C10H8N4O2 (space group P21/c) was studied in r²SCAN+rVV10, where its volume of the conventional unit cell (Z = 2) equals 474.7 Å³.
monoclinic Bi₂Se₂Te (space group Cm) was studied in r²SCAN+D3(BJ), where its unit cell volume equals 308.7 Å³, its number of formula units Z equals 2 and its volume per atom equals 30.87 Å³.
Within PBEsol, rhombohedral cadmium zinc sulfide CdZnS₂ (space group R3m) is found to have a volume of the unit cell (hexagonal axes, 12 atoms) of 263.1 Å³.
tetragonal calcium zinc nitride Ca₂ZnN₂ (space group I4/mmm) was studied in SevenNet-0 (machine-learned potential), where its volume of the conventional unit cell (Z = 2) equals 163.6 Å³ and its volume per atom equals 16.36 Å³.
trigonal gallium aluminum nitride GaAl₂N₃ (space group P3̄m1) was studied in LDA, where its unit cell volume equals 51.20 Å³ and its number of atoms in the cell equals 6.
cubic CaZrO₃ (space group Pm3̄m) was studied in HISS, where its volume of the conventional unit cell (5 atoms) equals 68.54 Å³.
FePt2Cu (space group P4/mmm) was studied in r²SCAN, where its cell volume (Z = 1) equals 54.76 Å³.
Within r²SCAN+D3(BJ)-ATM, orthorhombic In₅PAs₃Sb (space group Imm2) is found to have a volume of the unit cell of 576.8 Å³ and a number of formula units Z of 2.
Within PBEsol, orthorhombic PdCuSn₈ intermetallic (space group C222) is found to have a unit cell volume of 468.5 Å³ and a number of formula units Z of 2.
monoclinic Nb₃CoBi intermetallic (space group P2₁/m) was studied in PET-OMat-S (machine-learned potential), where its volume of the conventional unit cell (10 atoms) equals 189.3 Å³ and its volume per atom equals 18.93 Å³.
trigonal sodium copper sulfide NaCu₄S₄ (space group P3̄m1) was studied in r²SCAN, where its cell volume V equals 150.3 Å³ and its number of formula units Z equals 1.
Within vdW-DF2, stannite Ag₂CdSnSe₄ is found to have a unit cell volume of 507.3 Å³, a number of atoms in the cell of 16 and a volume per atom of 31.71 Å³.
Ta2MoPd9 (space group P4/mmm) was studied in PBEsol, where its cell volume (Z = 1) equals 179.9 Å³.
cubic Zn₄Se₃S (space group P4̄3m) was studied in PBEsol, where its unit-cell volume equals 172.7 Å³ and its number of atoms in the cell equals 8.
Within MS2, PbGe4 (space group R3m) is found to have a unit cell volume (hexagonal axes) of 788.8 Å³, a number of atoms in the cell of 30 and a volume per atom of 26.29 Å³.
Mg3Zn2In (space group P4/mmm) was studied in PBEsol, where its cell volume equals 114.5 Å³ and its number of formula units Z equals 1.
Within EAM (force field), Pd is found to have a unit-cell volume of 58.86 Å³, a number of atoms in the cell of 4 and a volume per atom of 14.72 Å³.
V2Se3 (space group C2/m) was studied in r²SCAN+D3(BJ), where its cell volume V (20 atoms) equals 387.3 Å³.
Within r²SCAN+rVV10, C10H12CuN8O (space group P-1) is found to have a volume of the conventional unit cell of 628.5 Å³, a number of formula units Z of 2 and a volume per atom of 9.820 Å³.
Within r²SCAN, NiIn2 (space group Fm-3m) is found to have a unit-cell volume of 234.2 Å³ and a number of formula units Z of 4.
Ag (space group Im-3m) was studied in GFN1-xTB (tight binding), where its unit cell volume equals 38.13 Å³ and its number of atoms in the cell equals 2.
orthorhombic Ga₂Al₂N₃As (space group Cmm2) was studied in PBEsol, where its conventional cell volume (Z = 2) equals 214.3 Å³.
AuGaS2 (space group R-3m) was studied in PET-OMat-S (machine-learned potential), where its unit cell volume (hexagonal axes) equals 251.5 Å³ and its number of atoms in the cell equals 12.
Na6Al2As3P (space group Cm) was studied in vdW-DF-C09, where its unit cell volume (24 atoms) equals 559.6 Å³ and its volume per atom equals 23.31 Å³.
Within HSE06, orthorhombic sodium manganese fluoride NaMnF₅ (space group Immm) is found to have a cell volume V (Z = 2) of 196.1 Å³.
tetragonal Na₂H₄InO₄F (space group P4/nmm) was studied in PBEsol, where its unit-cell volume equals 299.5 Å³, its number of atoms in the cell equals 24 and its volume per atom equals 12.48 Å³.
Within HSE06, orthorhombic CaVO3 (space group Pnma) is found to have a cell volume (Z = 4) of 209.2 Å³.
Within r²SCAN, Mg8PdPt2 (space group C2/m) is found to have a cell volume of 407.7 Å³, a number of formula units Z of 2 and a volume per atom of 18.53 Å³.
cubic neodymium indium nitride Nd₃InN (space group Pm3̄m) was studied in HSE06 (remark: doubtful: the cells may be in different spin or electronic states, so their differences needn't come from the stated change), where its unit-cell volume (5 atoms) equals 134.3 Å³ and its volume per atom equals 26.86 Å³.
MgP4 (space group P21/c) was studied in r²SCAN+D4, where its volume of the conventional unit cell equals 194.4 Å³, its number of atoms in the cell equals 10 and its volume per atom equals 19.44 Å³.
Within MACE-MPA-0 (machine-learned potential), cubic Cd₂MnSiO₆ (space group Fm3̄m) (remark: not the ground state) is found to have a unit cell volume of 408.2 Å³ and a number of atoms in the cell of 40.
Within PBEsol, Mg2NF (space group Fd-3m) is found to have a cell volume of 706.9 Å³ and a number of atoms in the cell of 64.